{"compound": "Pb4HfMo3O15", "space_group": "P21", "method": "r2SCAN+U", "heat of formation [eV atom⁻¹]": -1.99}
{"compound": "BaSr6Ag2", "space_group": "C2/m", "method": "DFT (r2SCAN)", "heat of formation [eV atom⁻¹]": -0.08}
{"compound": "HgMg2Te3", "space_group": "Imm2", "method": "AM05", "heat of formation [eV atom⁻¹]": -0.59}
{"compound": "K5PdO2I", "space_group": "P4/mmm", "method": "r2SCAN+rVV10", "heat of formation [eV atom⁻¹]": -1.16}
{"compound": "Ga3Al2P4N", "space_group": "R3m", "method": "DFT (LDA)", "remark": "doubtful: it includes the strain energy of another functional's geometry", "heat of formation [eV atom⁻¹]": -0.42}
{"compound": "NaCaSi2", "space_group": "Cmcm", "method": "DFT (r2SCAN)", "heat of formation [eV atom⁻¹]": -0.33}
{"compound": "Li5Mn2Fe3O10", "space_group": "P-1", "method": "r2SCAN+U", "heat of formation [eV atom⁻¹]": -2.00}
{"compound": "Li2MgPbSe4", "space_group": "I-4", "method": "hybrid DFT (HSE06)", "heat of formation [eV atom⁻¹]": -0.95}
{"compound": "MgAu2Al", "space_group": "P4/mmm", "method": "DFT (r2SCAN)", "heat of formation [eV atom⁻¹]": -0.47}
{"compound": "MgGa2SnN4", "space_group": "Pmm2", "method": "hybrid DFT (HSE06)", "remark": "doubtful: two programs disagree under PBEsol", "heat of formation [eV atom⁻¹]": -0.22}
{"compound": "RhNi3Se8", "space_group": "P-3m1", "system": "atomically thin sheet, 1 layer", "method": "PET-OMat-S (machine-learned potential)", "remark": "doubtful: it includes the strain energy of another functional's geometry", "heat of formation [eV atom⁻¹]": -0.26}
{"compound": "LiTlO", "space_group": "R-3m", "method": "DFT (LDA)", "heat of formation [eV atom⁻¹]": -1.39}
{"compound": "Tb3OsB7", "space_group": "Cmcm", "method": "DFT (r2SCAN)", "heat of formation [eV atom⁻¹]": -0.68}
{"compound": "HfNb2Au", "space_group": "P4mm", "method": "DFT (r2SCAN)", "heat of formation [eV atom⁻¹]": -0.20}
{"compound": "ScFe2NiC", "space_group": "P4/mmm", "method": "DFT (r2SCAN)", "heat of formation [eV atom⁻¹]": -0.12}
{"compound": "Ti2GaSn", "space_group": "I-4m2", "method": "DFT (r2SCAN)", "heat of formation [eV atom⁻¹]": -0.40}
{"compound": "Na2GaAlS4", "space_group": "I-4", "method": "DFT (r2SCAN)", "heat of formation [eV atom⁻¹]": -1.28}
{"compound": "CoCu4Ag4", "space_group": "I4/mmm", "method": "SOGGA11", "remark": "not the ground state; doubtful: it includes the strain energy of another functional's geometry", "heat of formation [eV atom⁻¹]": 0.21}
{"compound": "RbBe2UCl8", "space_group": "R-3", "method": "r2SCAN+U", "heat of formation [eV atom⁻¹]": -1.94}
{"compound": "Ag3HgCl6", "space_group": "P21/c", "method": "r2SCAN+rVV10", "heat of formation [eV atom⁻¹]": -0.68}
{"compound": "Rb3Ba2NpTe6", "space_group": "C2/m", "method": "r2SCAN+rVV10", "heat of formation [eV atom⁻¹]": -1.45}
{"compound": "Hf15N16", "space_group": "Im-3m", "method": "DFT (r2SCAN)", "heat of formation [eV atom⁻¹]": -1.89}
{"compound": "Pb2HgSSe2", "space_group": "P3m1", "method": "r2SCAN+SOC", "heat of formation [eV atom⁻¹]": -0.33}
{"compound": "Pt5Ga3", "space_group": "Cmmm", "method": "DFT (r2SCAN)", "heat of formation [eV atom⁻¹]": -0.58}
{"compound": "Ni4BeZn3", "space_group": "P4/mmm", "method": "DFT (r2SCAN)", "heat of formation [eV atom⁻¹]": -0.29}
{"compound": "Be2VN3", "space_group": "P1", "method": "DFT (r2SCAN)", "heat of formation [eV atom⁻¹]": -1.08}
{"compound": "Mo5TeO16", "space_group": "Pma2", "method": "DFT (r2SCAN)", "heat of formation [eV atom⁻¹]": -1.95}
{"compound": "Ba2As", "space_group": "Cmc21", "method": "r2SCAN+rVV10", "heat of formation [eV atom⁻¹]": -1.09}
{"compound": "Mg4Pd3Zn", "space_group": "R-3m", "method": "optPBE-vdW", "heat of formation [eV atom⁻¹]": -0.60}
{"compound": "BaSO4", "space_group": "Pnma", "experiment": "formation enthalpy = -1446 kJ/mol (298 K)", "method": "PET-OMat (a learned potential that was trained on PBE), at its own relaxed structure and not DFT's", "heat of formation [eV atom⁻¹]": -2.24}
{"compound": "CaPo", "space_group": "Fm-3m", "method": "HSE06+D3", "heat of formation [eV atom⁻¹]": -1.64}
{"compound": "AgCu3Bi3", "space_group": "I4mm", "method": "MACE-MPA-0 (machine-learned potential)", "heat of formation [eV atom⁻¹]": 0.15}